Computed values

Task: estimate the BEEF-vdW result for orthorhombic Zr$_2$TiNi$_4$Si$_4$ (Imm2, #44) (remark: doubtful: it includes the strain energy of another functional's geometry).
Answer: excess enthalpy over a mechanical mixture of Immm Ti$_3$Ni$_4$Si$_4$ and Immm Zr$_3$Ni$_4$Si$_4$ -4.907 meV/atom